Simulation summary

Tl6MgBr8 (Fm-3m, No. 225)
functional: r2SCAN+rVV10
energy above hull: 56 meV/atom
cohesive energy: 2.91 eV/atom
density: 5.64 g/cm³
formation energy with spin-orbit coupling: -0.986 eV/atom

Rb3YSc2Se6 (C2/m, No. 12)
functional: r2SCAN+rVV10
energy above hull: 6 meV/atom
cohesive energy: 4.54 eV/atom
density: 4.47 g/cm³

Fr2LiPS4 (Fddd, No. 70)
functional: r2SCAN+rVV10
energy above hull: 0.0 meV/atom
density: 4.18 g/cm³
formation energy with spin-orbit coupling: -1.162 eV/atom

WMo3Se8 (P-6m2, No. 187)
functional: r2SCAN+rVV10
energy above hull: 0.0 meV/atom
cohesive energy: 4.72 eV/atom
density: 7.39 g/cm³
formation energy with spin-orbit coupling: -0.712 eV/atom

rubidium cyanate (Ima2, No. 46)
functional: DFT (r2SCAN)
energy above hull: 29 meV/atom
cohesive energy: 5.08 eV/atom
density: 2.91 g/cm³

HfTiSi2O8 (I-4m2, No. 119)
functional: DFT (r2SCAN)
energy above hull: 79 meV/atom
cohesive energy: 6.83 eV/atom
density: 5.54 g/cm³
formation energy with spin-orbit coupling: -3.232 eV/atom

Sr3B2Se6 (C2/c, No. 15)
functional: r2SCAN+rVV10
energy above hull: 16 meV/atom
cohesive energy: 4.53 eV/atom
density: 4.39 g/cm³

RbTlMgBr6 (P312, No. 149)
functional: r2SCAN+rVV10
energy above hull: 29 meV/atom
cohesive energy: 2.81 eV/atom
density: 4.17 g/cm³
formation energy with spin-orbit coupling: -1.254 eV/atom

NaTl2ScI6 (R3, No. 146)
functional: r2SCAN+rVV10
energy above hull: 36 meV/atom
cohesive energy: 3.00 eV/atom
density: 5.25 g/cm³
formation energy with spin-orbit coupling: -1.079 eV/atom

SrCo(PO4)2 (R-3, No. 148)
functional: r2SCAN+U
energy above hull: 117 meV/atom
density: 4.14 g/cm³

Ba2YO3Br (P4/nmm, No. 129)
functional: DFT (r2SCAN)
energy above hull: 0.0 meV/atom
cohesive energy: 5.75 eV/atom
density: 5.46 g/cm³

C22H8F8I4 (P-1, No. 2)
functional: r2SCAN+rVV10
energy above hull: 352 meV/atom
cohesive energy: 5.08 eV/atom
density: 2.68 g/cm³
formation energy with spin-orbit coupling: -0.286 eV/atom

CdPa2NpO8 (I-4m2)
functional: DFT (r2SCAN)
energy above hull: 0.0 meV/atom
cohesive energy: 6.83 eV/atom
density: 9.97 g/cm³
formation energy with spin-orbit coupling: -3.436 eV/atom

copper(I) bromide (Fm-3m, No. 225)
functional: DFT (r2SCAN)
energy above hull: 199 meV/atom
cohesive energy: 2.79 eV/atom
density: 6.21 g/cm³
experiment: CuBr (F-43m): cohesive energy 2.9 eV per atom, density 5.05 g/cm³

KCe(NH2)4 (C2/c, No. 15)
functional: DFT (r2SCAN)
energy above hull: 0.0 meV/atom
cohesive energy: 3.62 eV/atom
density: 2.43 g/cm³

KNpO2(NO3)3 (C2/c, No. 15)
functional: DFT (r2SCAN)
energy above hull: 0.0 meV/atom
cohesive energy: 4.39 eV/atom
density: 3.59 g/cm³
formation energy with spin-orbit coupling: -1.219 eV/atom

C15H9BrCrO3 (P-1, No. 2)
functional: r2SCAN+rVV10
energy above hull: 320 meV/atom
cohesive energy: 5.35 eV/atom
density: 1.89 g/cm³

Ni3V2S8 (Pbam, No. 55)
functional: DFT (r2SCAN)
energy above hull: 0.0 meV/atom
cohesive energy: 4.37 eV/atom
density: 3.93 g/cm³

TlNpSnBr6 (P-31c, No. 163)
functional: r2SCAN+U
energy above hull: 36 meV/atom
density: 4.88 g/cm³

C16H20N10O4S2Zn (P-1, No. 2)
functional: r2SCAN+rVV10
energy above hull: 201 meV/atom
cohesive energy: 4.70 eV/atom
density: 1.71 g/cm³

Ba2CeZnSe5 (Cmc21, No. 36)
functional: r2SCAN+rVV10
energy above hull: 8 meV/atom
cohesive energy: 4.55 eV/atom
density: 5.55 g/cm³

LiTlUTe3 (Cmcm)
functional: r2SCAN+rVV10
energy above hull: 32 meV/atom
cohesive energy: 3.79 eV/atom
density: 7.19 g/cm³
formation energy with spin-orbit coupling: -0.848 eV/atom

BaPu2O6 (P-31m, No. 162)
functional: DFT (r2SCAN)
energy above hull: 145 meV/atom
cohesive energy: 5.91 eV/atom
density: 7.43 g/cm³
formation energy with spin-orbit coupling: -3.140 eV/atom

BSF (P21/m, No. 11)
functional: r2SCAN+rVV10
energy above hull: 73 meV/atom
cohesive energy: 4.96 eV/atom
density: 2.30 g/cm³